When Sn₂SrSb₂ (space group R3̄m) is calculated with DFT-r2SCAN, the volume per atom is 33 Å3/atom.